DFT results

- Ca2Rh2In intermetallic in P4/mbm: r²SCAN formation enthalpy -0.55 eV per atom